- alpha-SnSe, bromine on the selenium site (Br_{Se}), growth conditions giving the lowest defect formation energy: r²SCAN+rVV10 with HSE06 band edges (remark: further charges may be stable) ΔE_f(q = +1) with the Fermi energy at the VBM -0.28 eV, ΔE_f(q = 0) with the Fermi energy at the VBM 0.76 eV
- C15H14N2O6 in P-1: r²SCAN+rVV10 shifted to the HSE06 gap refractive index at 589 nm for light polarized at 49° to b 1.59, real part of the refractive index at 589 nm with the electric field 25° off the a axis 1.88, n(589 nm) at 30° from c 1.94
- orthorhombic Ba5Se4Br in Immm, no. 71: r²SCAN+rVV10 plasma frequency 2.58 eV, root mean square (RMS) electron velocity on the Fermi surface 5.98 ×10⁵ m/s, ρ·λ 44.9 ×10⁻¹⁶ Ω m², lowest free-carrier plasma energy 2.45 eV, Drude plasma energy (maximum over directions) 2.66 eV, resistivity scaling figure of merit ρλ for the best axis 41.2 ×10⁻¹⁶ Ω m²
- orthorhombic CrWO4 in Cmmm, no. 65: r²SCAN+U phonon contribution to the Helmholtz free energy (T = 50 K) 76 meV per atom, phonon contribution to the Helmholtz free energy (T = 100 K) 75 meV per atom, phonon contribution to the Helmholtz free energy (T = 200 K) 68 meV per atom, phonon contribution to the Helmholtz free energy (T = 298 K) 55 meV per atom, phonon contribution to the Helmholtz free energy (T = 600 K) -19 meV per atom, phonon contribution to the Helmholtz free energy (T = 1000 K) -171 meV per atom
- orthorhombic NbNi2B4 in Immm, no. 71: DFT (r2SCAN) ħω_p (intraband, unscreened) 4.16 eV, minimum unscreened ħω_p over polarizations 2.77 eV, lowest plasmon energy 23.22 eV, opaque-surface solar absorptance α_sol 47 %, visible transmittance T_vis at a film thickness of 10 nm 24 %, width of the photon-energy range with hyperbolic dispersion 0.00 eV
- triclinic NbOF3 in P-1, no. 2: r²SCAN+rVV10 in-plane electron effective mass 2.7 m₀, conduction-band density-of-states effective mass 9.0 m₀, N_c at room temperature 6.8e+20 cm^-3, energy separation to the next conduction band 0.43 eV, effective hole mass 14 m₀, hole mass m_h along the layers 9.6 m₀
- hexagonal Sm3FeAlS7 in P6_3, no. 173, (10-10) surface plane, half a layer of Fe termination above 2 S: DFT (r2SCAN) (remark: 4f moments left out) local moment on the iron atoms nearest the surface 3.07 μ_B
- amorphous Zn0.72Al0.28O1.14: r²SCAN+rVV10 (remark: a learned potential made the glass) electronic dielectric constant 3.58, static dielectric constant 12.2
- monoclinic RbC6HO4Cl2·2H2O in P2_1/c, no. 14: r²SCAN+rVV10 C44 3.7 GPa, C55 22.9 GPa, C66 5.0 GPa, C15 4.8 GPa, C25 0.8 GPa, C35 13.6 GPa
- orthorhombic Sc2SiS in Cmcm, no. 63, (010) surface plane: r²SCAN+rVV10 specific surface energy 0.7 J/m2
- rhombohedral Sc3Fe7Al2 in R-3m, no. 166: DFT (r2SCAN) 3d-projected local density of states at the Fermi level per eV per scandium atom 0.33, 3d-projected local density of states at the Fermi level per eV per iron atom 0.59, 3p-projected local density of states at the Fermi level per eV per aluminum atom 0.31
- rhombohedral Mg2Ta2Ir3 in R-3m, no. 166, iridium-193 Mössbauer spectra: DFT (r2SCAN) average isomer shift relative to Ir metal 1.24 mm/s
- rhombohedral ScGaN2 in R-3m, no. 166: MACE-MPA-0 (machine-learned potential) V/N 11 Å³ per atom
- orthorhombic K7CuO4 in Imm2, no. 44: MACE-MPA-0 (machine-learned potential) (remark: doubtful: it relaxed to a cell whose proportions differ from the given one's by over 8%; without LO-TO splitting) top zone-centre optical mode 367 1/cm
- NaCl-type LuN: revPBE formation energy per atom -1.6 eV/atom; vs measured: formation enthalpy = -339 kJ/mol (rock salt)
- beta-ZrNI, absolute temperature 300 K: r²SCAN+rVV10 lattice thermal conductivity κ_L 11 W/mK, κ_L (isotopically pure) 11 W/mK, phonon thermal conductivity for a grain size of 100 nm 6.4 W/mK, phonon thermal diffusivity 6.7 mm²/s, volumetric heat capacity at constant volume 1.65 MJ/(m³ K), heat-capacity-weighted anharmonic phonon linewidth as a percentage of frequency 1.3